DFT results

Formula & Space group & Method & OH adsorption energy (RPBE) [eV] & RPBE-calculated chlorine adsorption energy ΔE_Cl* [eV] & Energy of adsorption of Cl minus that of OH using the Hammer–Hansen–Nørskov revised PBE (RPBE) functional [eV] \\
\hline
tetragonal In2Mg2Sr & #139 & RPBE & -1.15 & -1.83 & -0.678 \\